The point defect Ni_In⁰ (site 1 of 2) in nickel indium telluride NiIn2Te4 [I-4] (35-atom supercell, referenced to the pure elements) was studied in LDA (remark: doubtful: it includes the strain energy of another functional's geometry), where its formation energy equals 1.42 eV.

The point defect Vac_Co⁰ (15-fold site) in cobalt silicide Co5Si3 [P63/mcm] (Co-rich limit, 32-atom supercell) was studied in SevenNet-l3i5 (machine-learned potential), where its formation energy equals 0.98 eV.